Computed values

crystal; space group; case; method; remark; result; experimental value
F2O9Sr2Ti4; C2/m; -; DFT-r2SCAN; -; mean electron effective mass 2.60 m_e; -
SiGe3 with a Ta2O5 overlayer; -; -; dielectric-dependent PBE0; "a learned potential made the glass; this method failed its lab check"; calculated insulator gap 5.679 eV; -
FeO6Sr3Y; R-3c; -; r2SCAN+U; -; "highest phonon frequency 579 cm-1; mean phonon frequency 276 cm-1; Debye temperature of the mean phonon frequency 530 K; widest phonon gap 0 cm-1; zero point energy 51.4 meV/atom; isochoric specific heat at 298 K 0.461 J/(g K)"; -
AcAl3B4O12; R32; -; DFT-r2SCAN; -; "hole mass (in the ab plane) 1.1 m_e; hole mass (along c) 2.7 m_e"; -
LaO4ScSr; Cmc21; -; DFT-r2SCAN; -; "energy above hull 33 meV/atom; cohesive energy 6.57 eV/atom; density 5.40 g/cm³"; -
CaNiGe2; Cmcm; (100) surface, ending in CaNiGe2 over CaNiGe2; DFT-r2SCAN; -; work function 3.75 eV; -
Sr2PtHfO6; P21/c; -; DFT-r2SCAN; -; formation energy -2.72 eV/atom; -
BaCl6Na4; Cmcm; at 300 K; r2SCAN+rVV10; -; "lattice thermal conductivity 1.2 W/(m K); isotopically pure lattice thermal conductivity 1.2 W/(m K); lattice thermal conductivity in 100 nm grains 1.1 W/(m K); lattice thermal diffusivity 0.73 mm²/s; isochoric heat capacity 1.65 MJ/(m³ K); heat capacity weighted anharmonic linewidth percent of frequency 4.6"; -
O8Sr3Ta2; C2/c; at 300 K; DFT-r2SCAN; -; "lattice thermal conductivity within one 100 nm grain (a) 2.5 W/(m K); lattice thermal conductivity within one 100 nm grain (b) 2.2 W/(m K); lattice thermal conductivity within one 100 nm grain (c) 3.1 W/(m K)"; -
Mg14AgSn; P4/mmm; -; DFT-r2SCAN; -; calculated band gap 0.00 eV; -
Ca2C2H; C2/c; -; DFT-r2SCAN; -; "width of hyperbolic range 0.00 eV; mean interband ε2 from 800 to 2500 nm 7.5"; -
AsAuNa2; Cmcm; -; DFT-r2SCAN; -; "elastic constant (C11) 69.6 GPa; elastic constant (C12) 12.6 GPa; elastic constant (C13) 5.5 GPa; elastic constant (C22) 72.8 GPa; elastic constant (C23) 36.6 GPa; elastic constant (C33) 58.3 GPa"; -
GeO3Ti; P4mm; at 4 GPa; OFR2; -; calculated smallest direct gap 2.623 eV; -
W(110) (Im-3m)/BAs(111)A (F-43m) junction, lattice match 4; -; -; r2SCAN+rVV10; -; "shortest distance across 2.17 Å; interface dipole 1.25 eV"; -
InLaO3; P63cm; (11-20) slab, outermost layer InO2, subsurface La2O2; DFT-r2SCAN; -; calculated gap at face 2.38 eV; -
Sr9H14O2; P-3; -; DFT-r2SCAN; -; "nearest neighbours (Sr–O) 2.32 Å; nearest neighbours (Sr–H) 2.53 Å"; -
Mo2O6V; P42/mnm; -; r2SCAN+U; -; calculated band gap 0.00 eV; -
As5Sc; P21/m; -; DFT-r2SCAN; -; "density 5.19 g/cm³; energy above competing phases 159 meV/atom; cohesive energy 3.42 eV/atom"; -
Cd4Se5TeZn2; P3m1; at 1 GPa; PET-OMat-S (machine-learned potential); -; lowest optical phonon at the zone centre (negative if imaginary) 21.51 cm⁻¹; -
Hf2ZrNbN4; Pmmm; -; DFT (LDA); -; density of states within about 0.2 eV of the Fermi level 0.340 states/eV per atom; -
HgPb26; Fm-3m; -; DFT-r2SCAN; -; net magnetic moment 0.00 μB/atom; -
IrF3; R-3c; (0001) surface, ending in half a plane of Ir over 3 F; DFT-r2SCAN; -; work function 7.10 eV; -
cubic O3Y2; Ia-3; Y-site vacancy; DFT-HSE06; -; "transition level above valence band (0/-3) 1.79 eV; transition level below conduction band (0/-3) 3.87 eV"; -
hauerite (MnS2); Pa-3; -; SCAN; -; spin moment of Mn 4.27 μB; ordered moment = 5 μB (for Mn, 4.2 K)
RaSr2Cd6As6; P-31m; -; DFT-HSE06; -; volume 27.0 Å³/atom; -
SiSr; Cmcm; -; DFT-r2SCAN; -; "elastic constant (C11) 93.0 GPa; elastic constant (C12) 24.9 GPa; elastic constant (C13) 23.9 GPa; elastic constant (C22) 74.3 GPa; elastic constant (C23) 16.5 GPa; elastic constant (C33) 114 GPa"; -
CuSbF5; C2/c; -; r2SCAN+U+rVV10; -; "field gradient Vzz (Cu) -21.3 ×10²¹ V/m²; field gradient's asymmetry (Cu) 0.09; quadrupole coupling size (Cu) 113 MHz; highest NQR line (Cu) 56.8 MHz; field gradient Vzz (Sb) -30.8 ×10²¹ V/m²; field gradient's asymmetry (Sb) 0.07"; -
Hg4SSeTe6Zn4; P1; -; Stillinger-Weber (force field); -; volume 29.1 Å³/atom; -
Ir5VZr6; Cmmm; -; DFT-r2SCAN; -; net magnetic moment 0.00 μB/atom; -
amorphous Si37As33Se30; -; -; r2SCAN+rVV10; a learned potential made the glass; "harmonic heat capacity (500 K) 0.406 J/(g K); harmonic heat capacity (600 K) 0.411 J/(g K)"; -
AsCr2O6; P42/mnm; -; r2SCAN+U; -; volume 9.5 Å³/atom; -
V14WMo; Cmmm; -; DFT-r2SCAN; -; "elastic constant (C44) 71.8 GPa; elastic constant (C55) 36.9 GPa; elastic constant (C66) 49.6 GPa"; -